{"formula": "Be1 Ge1 N2", "sg": "No. 33", "case": "substitutional Li impurity at the Be site (LiBe)", "xc": "r2SCAN with HSE06 band edges", "remark": "further charges may be stable", "(0/1-) acceptor level above the valence band [eV]": 0.74, "(0/1-) acceptor level below the conduction band [eV]": 4.29}
{"formula": "Pt1 Y4 Zn3", "sg": "No. 123", "xc": "r²SCAN", "remark": "metallic, and in good metals electrons carry most of the heat", "Pugh's ductility index (B/G)": 1.97, "P-wave velocity VP [km/s]": 4.24, "shear wave velocity [km/s]": 2.33, "mean sound speed [km/s]": 2.60, "Debye temp. [K]": 275, "κL,min [W/(m K)]": 0.63}
{"formula": "Ba3 Cr1 O9 Ta2", "sg": "No. 12", "xc": "HSE", "calculated lowest direct bandgap [eV]": 2.42, "calculated band-gap energy (incl. SOC) [eV]": 2.26}
{"formula": "B2 K1 Nb1 O6", "sg": "No. 148", "xc": "r2SCAN+D3(BJ)", "remark": "doubtful", "electron effective mass m* [m_e]": 1.22}
{"formula": "P-1 Te3SeO8(001)/Pna2_1 ZnSiN2(100) stack", "xc": "r2SCAN+rVV10", "work of interfacial separation [J m⁻²]": 1.13, "closest atomic contact across the interface [Å]": 1.67, "dipole-induced potential shift at the interface [eV]": -1.27}
{"formula": "C5H4NI", "sg": "No. 43", "xc": "r2SCAN+rVV10 shifted to the HSE06 gap", "direct optical absorption onset E_onset at 1 μm⁻¹ [eV]": 4.67, "calculated energy difference ΔE (absorption onset minus band gap) [eV]": 0.06, "direct optical absorption onset E_onset at 10 μm⁻¹ [eV]": 4.71, "absorption coefficient at 589 nm from direct transitions [per μm]": 0.00, "η_max of an ideal 0.5 μm thick solar cell (direct transitions only) [%]": 0.0}
{"formula": "AgSn2(PO4)3", "sg": "R-3c", "xc": "r²SCAN", "modulus of rigidity [GPa]": 57.1, "E [GPa]": 151, "negative ratio of transverse to axial strain": 0.32, "density [g/cm³]": 4.28, "bulk modulus [GPa]": 137, "elastic anisotropy (universal index)": 0.14}
{"formula": "silver mercuric iodide", "sg": "No. 111", "case": "substitutional Li impurity at the Hg site (LiHg)", "xc": "r2SCAN+rVV10 with HSE06 band edges", "remark": "further charges may be stable", "number of unpaired electrons in the 0 charge state": 1, "number of unpaired electrons in the -1 charge state": 0.00}
{"formula": "SrBi2Nb2O9", "sg": "Cmc21", "case": "electrons", "xc": "r2SCAN + SOC", "Seebeck coefficient (1e+18 cm⁻³ doping, 300 K) [μV K⁻¹]": -566, "Seebeck coefficient (1e+19 cm⁻³ doping, 300 K) [μV K⁻¹]": -369, "Seebeck coefficient (1e+20 cm⁻³ doping, 300 K) [μV K⁻¹]": -178, "Seebeck coefficient (1e+21 cm⁻³ doping, 300 K) [μV K⁻¹]": -33}
{"formula": "Li2W(PO4)2", "sg": "P21/c", "xc": "r2SCAN+U", "effective mass of electrons at an angle of 23° to the normal of the (100) plane [m_e]": 4.1, "electron m* (∥ b) [m_e]": 4.6, "me* at 2° from [10−1] [m_e]": 48}
{"formula": "C10H17NO3S", "sg": "No. 2", "xc": "r2SCAN+rVV10", "electric field gradient (EFG) Vzz at nitrogen nuclei [×10²¹ V/m²]": 2.04, "EFG asymmetry (N)": 0.18, "magnitude of CQ(N) [MHz]": 1.01, "frequency of the uppermost N NQR line [MHz]": 0.803, "electric field gradient (EFG) Vzz at sulfur nuclei [×10²¹ V/m²]": -0.89, "EFG asymmetry (S)": 0.08}
{"formula": "Ga1 Nd3 O6", "sg": "No. 36", "xc": "r²SCAN", "remark": "4f levels left out", "hydrostatic pressure coefficient of the energy gap [meV/GPa]": 23.8, "calculated hydrostatic deformation potential of the gap (dE_g/dlnV) [eV]": -3.24, "calculated dE_g^dir/d ln V [eV]": -3.79, "bulk modulus [GPa]": 136}
{"formula": "Lu1 Rb1 S1 Te2 Zn1", "sg": "No. 63", "xc": "r2SCAN+rVV10", "m*_DOS (electrons) [m_e]": 0.50, "effective DOS Nc (T = 300 K) [cm^-3]": 8.9e+18, "energy separation between the two lowest conduction bands [eV]": 0.51, "effective mass of a hole (m*h) [m_e]": 0.43, "valence-band density-of-states effective mass [m_e]": 1.3, "effective density of states in the valence band at 300 K [cm^-3]": 3.8e+19}
{"formula": "Be1 Te2 Zn1", "sg": "No. 115", "case": "mobile electrons", "xc": "HSE06 + SOC", "largest ratio of power factor to scattering time at 300 K with a thermopower of at least 100 μV/K in magnitude [×10¹⁰ W/(m K² s)]": 2.3, "largest ratio of power factor to scattering time at 600 K with a thermopower of at least 100 μV/K in magnitude [×10¹⁰ W/(m K² s)]": 47}
{"formula": "B48C13N39 glass (density 3.109 g/cm³)", "xc": "r2SCAN+rVV10", "remark": "a learned potential made the glass; the glass is under strong stress; this method failed its lab check; its conductivities tend to be low", "Allen-Feldman thermal conductivity at 300 K [W/(m K)]": 2.15, "α(300 K) [mm²/s]": 0.883}
{"formula": "MnFeTe4", "sg": "C2/m", "xc": "r2SCAN+rVV10", "volume [Å³ per atom]": 26}
{"formula": "(110)-oriented B6 Ni21 U2 surface", "sg": "No. 225", "case": "no spin", "xc": "RPBE", "surface energy [J m⁻²]": 2.0}
{"formula": "Sc2CuAl8", "sg": "P4/mmm", "xc": "r²SCAN", "interband part of Im ε(ω) at a photon energy of 3 eV": 22, "interband part of Im ε(ω) at a photon energy of 5 eV": 8.8}
{"formula": "La6 Sb5 Se1", "sg": "No. 12", "xc": "r2SCAN+rVV10", "N_5d(EF) of La in states/(eV·La atom)": 0.35, "N_4f(EF) of La in states/(eV·La atom)": 0.045, "N_5s(EF) of Sb in states/(eV·Sb atom)": 0.001, "N_5p(EF) of Sb in states/(eV·Sb atom)": 0.063, "N_4p(EF) of Se in states/(eV·Se atom)": 0.031}
{"formula": "LuHO2", "sg": "P21/m", "case": "on the lattice of DyHO2", "xc": "HSE", "calculated Eg [eV]": 5.4}
{"formula": "As1 Ba6 I3 Pt2", "sg": "No. 12", "xc": "r2SCAN+rVV10", "density of states at the Fermi level with spin-orbit coupling [per eV per atom]": 0.60}
{"formula": "HfNiTi2Si4", "sg": "Pm", "xc": "AM05", "remark": "doubtful: it relaxed to a cell whose proportions differ from the given one's by over 8%", "formation enthalpy [eV/atom]": -0.6}
{"formula": "Ba1 Ca1 H1 P1", "sg": "No. 186", "xc": "r²SCAN", "total (electronic + ionic) dielectric constant": 12}
{"formula": "PtAgC4N4", "sg": "Cmcm", "xc": "rVV10", "formation enthalpy [eV/atom]": 0.4}